Within r²SCAN, LaWN3 in Amm2 is found to have a CIE 1976 lightness of 63, a CIELAB a* of 0.00, a CIELAB yellow-blue coordinate b* of -5 and a metric chroma C*_ab of 5.
Within r²SCAN, LaPd5Ga7 in Imm2 is found to have a CIE 1976 lightness of 79, a CIELAB a* of 1, a CIELAB yellow-blue coordinate b* of 5 and a metric chroma C*_ab of 5.
Within r²SCAN, Ba2CuAu3Al4 in P-4m2 is found to have a CIE 1976 lightness of 84, a CIELAB a* of -4, a CIELAB yellow-blue coordinate b* of 7 and a metric chroma C*_ab of 8.
Within r²SCAN, Mg3ZnGa4 in C2/m is found to have a CIE 1976 lightness of 90, a CIELAB a* of -1, a CIELAB yellow-blue coordinate b* of -2 and a metric chroma C*_ab of 2.
Within r²SCAN, Y3Ni5Si in Imma is found to have a CIE 1976 lightness of 77, a CIELAB a* of 2, a CIELAB yellow-blue coordinate b* of 4 and a metric chroma C*_ab of 4.
Within r²SCAN, ordered In0.2Ga0.4Al0.4 in C2/m is found to have a CIE 1976 lightness of 91, a CIELAB a* of 0.00, a CIELAB yellow-blue coordinate b* of -1 and a metric chroma C*_ab of 1.
ordered InSb0.125As0.875 in F-43m was studied in r²SCAN+rVV10, where its CIE 1976 lightness equals 70, its CIELAB a* equals -1, its CIELAB yellow-blue coordinate b* equals 5 and its metric chroma C*_ab equals 5.
Within r²SCAN, La2Pd15Ag2 in R-3m is found to have a CIE 1976 lightness of 79, a CIELAB a* of 0.00, a CIELAB yellow-blue coordinate b* of 0.00 and a metric chroma C*_ab of 1.
Ca3Pd4Si2 in C2/m was studied in r²SCAN, where its CIE 1976 lightness equals 79, its CIELAB a* equals 6, its CIELAB yellow-blue coordinate b* equals 10 and its metric chroma C*_ab equals 12.
Sn2SbSe in P4/mmm was studied in r²SCAN+rVV10, where its CIE 1976 lightness equals 87, its CIELAB a* equals 2, its CIELAB yellow-blue coordinate b* equals -2 and its metric chroma C*_ab equals 3.
ZrNb14W in Cmmm was studied in r²SCAN, where its CIE 1976 lightness equals 78, its CIELAB a* equals 2, its CIELAB yellow-blue coordinate b* equals -2 and its metric chroma C*_ab equals 3.
La3Cu2In7 in R-3m was studied in r²SCAN, where its CIE 1976 lightness equals 82, its CIELAB a* equals 1, its CIELAB yellow-blue coordinate b* equals 2 and its metric chroma C*_ab equals 2.
Rh2ZnSi in P4/mmm was studied in r²SCAN, where its CIE 1976 lightness equals 75, its CIELAB a* equals 2, its CIELAB yellow-blue coordinate b* equals 2 and its metric chroma C*_ab equals 2.
ZrSi in Pnma was studied in r²SCAN, where its CIE 1976 lightness equals 75, its CIELAB a* equals 2, its CIELAB yellow-blue coordinate b* equals 4 and its metric chroma C*_ab equals 4.
Sc5RuCu4 in P4/mmm was studied in r²SCAN, where its CIE 1976 lightness equals 71, its CIELAB a* equals -2, its CIELAB yellow-blue coordinate b* equals 8 and its metric chroma C*_ab equals 8.
AlP3 in R-3m was studied in r²SCAN, where its CIE 1976 lightness equals 75, its CIELAB a* equals 1, its CIELAB yellow-blue coordinate b* equals -4 and its metric chroma C*_ab equals 4.
Mg4Ir2Au in I4/mmm was studied in r²SCAN, where its CIE 1976 lightness equals 77, its CIELAB a* equals 1, its CIELAB yellow-blue coordinate b* equals 0.00 and its metric chroma C*_ab equals 1.
Pd5SbAs in P4/mmm was studied in r²SCAN, where its CIE 1976 lightness equals 79, its CIELAB a* equals 0.00, its CIELAB yellow-blue coordinate b* equals 7 and its metric chroma C*_ab equals 7.
Within r²SCAN, ordered Pd3Ga0.75Al0.25 in P4/mmm is found to have a CIE 1976 lightness of 84, a CIELAB a* of -3, a CIELAB yellow-blue coordinate b* of 3 and a metric chroma C*_ab of 4.
Within r²SCAN, MgPd6Cu5 in Immm is found to have a CIE 1976 lightness of 83, a CIELAB a* of 0.00, a CIELAB yellow-blue coordinate b* of 5 and a metric chroma C*_ab of 5.
Within r²SCAN, La2Rh4In3 in Cmce is found to have a CIE 1976 lightness of 78, a CIELAB a* of 0.00, a CIELAB yellow-blue coordinate b* of 4 and a metric chroma C*_ab of 4.
V2CrRu3 in Cmmm was studied in r²SCAN, where its CIE 1976 lightness equals 83, its CIELAB a* equals -1, its CIELAB yellow-blue coordinate b* equals -1 and its metric chroma C*_ab equals 1.
Within r²SCAN, Ti5Nb2Mo2 in C2/m is found to have a CIE 1976 lightness of 79, a CIELAB a* of 2, a CIELAB yellow-blue coordinate b* of 2 and a metric chroma C*_ab of 3.
Within r²SCAN, InRh2Te3 in P-3m1 is found to have a CIE 1976 lightness of 77, a CIELAB a* of -2, a CIELAB yellow-blue coordinate b* of -1 and a metric chroma C*_ab of 2.